According to DFT-r2SCAN, Cu6ScSi2 (No. 164) has a unit cell volume of 118.5 Å³ and a number of atoms in the cell of 9.